Simulation summary

K2NiF4-type barium orthoplumbate, start: r²SCAN; G0W0 from r²SCAN; minimum direct G0W0 band gap (r2SCAN starting point): 3.28 eV; Eg,dir − Eg (G0W0 on r2SCAN): 0.60 eV
CsZnI3 (space group Cmc21), start: r²SCAN; G0W0 from r²SCAN; minimum direct G0W0 band gap (r2SCAN starting point): 5.11 eV; Eg,dir − Eg (G0W0 on r2SCAN): 0.00 eV